r2SCAN, from the optical spectrum gives hexagonal HoMn$_2$ (space group P6$_3$/mmc, No. 194) a ħω_p (Drude) of 1.09 eV. r2SCAN+rVV10 predicts that orthorhombic SbF$_3$ (space group Imm2, No. 44) has a m$_h$* along c of 3.1 m₀, an effective mass of holes in the a direction of 3.7 m₀ and a hole effective mass along b of 4.8 m₀. r2SCAN+U gives Cs4Mn2PdF12 (space group I41/amd) a Mn NQCC (absolute value) of 18.5 MHz and a max. NQR freq. (Mn) of 5.29 MHz. r2SCAN+D3(BJ) gives LuSb5TeO12 (space group P1) a formation energy per atom of -1.7 eV/atom. r2SCAN meta-GGA predicts that rhombohedral GeTa(PO$_4$)$_3$ (space group R3c, No. 161) has a closest P–O contact distance of 1.51 Å, a closest Ge–O contact distance of 1.85 Å and a closest Ta–O contact distance of 1.94 Å. r2SCAN meta-GGA gives orthorhombic SrAgGa$_2$ (space group Cmcm, No. 63) a compression modulus of 53 GPa. r2SCAN meta-GGA gives HfWCr (space group Imma) (remark: metallic, and in good metals electrons carry most of the heat) a K/μ of 2.02, a longitudinal sound velocity of 4.55 km s⁻¹, a transverse speed of sound of 2.49 km s⁻¹, a v$_m$ of 2.77 km s⁻¹, a θ$_{Debye}$ of 324 K and a κ$_L$,min of 0.81 W/mK. r2SCAN meta-GGA predicts that YMoN3 (space group Pmc21) (at 600 K) has a lattice thermal conductivity along the a axis within a single 100 nm grain of 3.4 W/mK, a lattice thermal conductivity κ$_L$ of an individual 100 nm crystallite along the b axis of 2.7 W/mK and a κ$_L$ along c in a single 100 nm grain of 2.5 W/mK. r2SCAN meta-GGA predicts that trigonal Ba$_3$MgFe$_2$O$_9$ (space group P-3m1, No. 164) has a maximum local spin moment of 2.468 μB. DFT-LDA gives rhombohedral In$_3$Ga$_2$As$_5$ (space group R3m, No. 160) ((0001) in-plane biaxial strain of +3%) a mean atomic volume of 27 Å^3/atom. r2SCAN meta-GGA predicts that orthorhombic WRuP (space group Pnma, No. 62) has an occupation n_5d per W atom of 5.1, an occupied W 5d band center relative to the Fermi level of -2.99 eV, an occupation n_4d per Ru atom of 7.3, an occupied Ru 4d band center relative to the Fermi level of -3.29 eV, an occupation n_3p per P atom of 3.4 and an occupied P 3p band center relative to the Fermi level of -5.90 eV. r2SCAN meta-GGA predicts that rhombohedral CaMnSe$_2$ (space group R-3m, No. 166) (300 K) has a 50% quantile of the κ$_L$-weighted phonon frequency distribution of 79 cm^-1 and a 90% quantile of the κ$_L$-weighted phonon frequency distribution of 144 cm^-1.